With r²SCAN, we obtain for tetragonal CoIn8 (space group No. 125) a ρ_calc of 7.24 g/cc, a cohesive energy Ec of 2.60 eV/atom and a Fermi-level density of states of 0.49 per eV per atom.